Computed values

We ran r²SCAN+U on LaFe2SnO6 (P1) and found that its saturation magnetisation μ_0M_s is 0.094 T.
We ran r²SCAN on Sc6CoSn2 (P-62m) and found that its saturation magnetisation μ_0M_s is 0.17 T and its P(EF) is 43 %.
When RhPd2Pt6 (C2/m) is calculated with r²SCAN, the saturation magnetisation μ_0M_s is 0.38 T and the P(EF) is -25 %.
We ran r²SCAN on PaPtBe (P63/mmc) and found that its saturation magnetisation μ_0M_s is 0.043 T and its P(EF) is -7 %.